HgCl2 (P3m1) / vdW-DF3-opt1 / cell volume V (9 atoms) 225.1 Å³
V3B2 (P4/mbm) / r²SCAN / cell volume V (10 atoms) 97.70 Å³ / volume per atom 9.770 Å³
chalcopyrite cadmium germanium arsenide / r2SCAN+D3 / cell volume V 397.6 Å³ / number of atoms in the cell 16
TaTi3Si4C8 (R3m) / r²SCAN / cell volume V (hexagonal axes) 569.2 Å³ / number of formula units Z 3
ZrTi3O8 (Pm) / rigid-ion Morse (force field) / cell volume V 214.8 Å³ / number of formula units Z 1
Sc4SiSe2S (Cmmm) / GGA-PBEsol / cell volume V (Z = 2) 305.1 Å³ / volume per atom 19.07 Å³
PdGeF6 (R-3) / r²SCAN / cell volume V (hexagonal axes) 299.8 Å³ / number of atoms in the cell 24 / volume per atom 12.49 Å³
Sr2NdFe3O9 (P-3c1) / r2SCAN+U / cell volume V 346.2 Å³ / number of formula units Z 2
Pt2Cu3Al5 (P4/mmm) / r²SCAN / cell volume V (10 atoms) 135.8 Å³ / volume per atom 13.58 Å³
Hf3Ti3N4O6 (Cm) / GGA-PBEsol / cell volume V 400.3 Å³ / number of formula units Z 2
CaMg3Hg2Bi4 (P2/m) / r2SCAN+rVV10 / cell volume V (10 atoms) 288.9 Å³
Sc2Si2N4Se (P21/c) / r2SCAN+rVV10 / cell volume V (Z = 2) 234.4 Å³
TeMoO6 (P4/mmm) / GGA-PBE / cell volume V (8 atoms) 110.8 Å³
LiO8 (Cm) / GGA-PBEsol / cell volume V (18 atoms) 188.2 Å³
nevskite (bismuth monoselenide) / PBE+D3(BJ) / cell volume V 349.4 Å³ / number of formula units Z 6
Sr2Cu (I4/mmm) / PET-OMAD-S (machine-learned potential) / cell volume V 200.0 Å³ / number of atoms in the cell 6
zinc-blende boron phosphide (F-43m) / r²SCAN / cell volume V 93.08 Å³ / number of atoms in the cell 8 / volume per atom 11.64 Å³
Ac2NiMnO6 (R-3) / r2SCAN+U / cell volume V (hexagonal axes, Z = 3) 364.5 Å³ / volume per atom 12.15 Å³
Fe7Co (Fm-3m) / r2SCAN+rVV10 / cell volume V (32 atoms) 377.9 Å³ / volume per atom 11.81 Å³
FeSb2 (Pnnm) / vdW-DF-C09 / cell volume V (6 atoms) 118.7 Å³
Ca2Cu2O5 (Pna21) / r²SCAN / cell volume V (Z = 4) 462.6 Å³
Zr3SSe3Te2 (Cm) / rev-vdW-DF2 / cell volume V (Z = 2) 477.3 Å³
MoSeTe (R3m) / PBE+D3(BJ) / cell volume V (hexagonal axes) 196.0 Å³ / number of formula units Z 3
Ti6Si2C (P4/mmm) / optPBE-vdW / cell volume V (9 atoms) 133.8 Å³ / volume per atom 14.87 Å³
monoclinic GaTe (C2/m) / r2SCAN+D4 / cell volume V (24 atoms) 737.3 Å³
Li2Co3 (P4/nmm) / GGA-PBEsol / cell volume V (10 atoms) 123.8 Å³
KAuCl4 (C2/c) / r²SCAN / cell volume V 668.2 Å³ / number of atoms in the cell 24 / volume per atom 27.84 Å³
SnCdTe2 (R-3m) / DFT-LDA / cell volume V (hexagonal axes) 341.2 Å³ / number of atoms in the cell 12
Sr2HgPAs (Cmc21) / mBEEF / cell volume V 563.7 Å³ / number of formula units Z 4 / volume per atom 28.18 Å³
Mg18Hg17InS36 (C2) / r2SCANh / cell volume V 3489 Å³ / number of atoms in the cell 144
In2BP3O12 (P63/m) / RPBE / cell volume V 490.3 Å³ / number of atoms in the cell 36
ScTe (scandium monotelluride) (P63/mmc) / r2SCAN+rVV10 / cell volume V 200.6 Å³ / number of atoms in the cell 8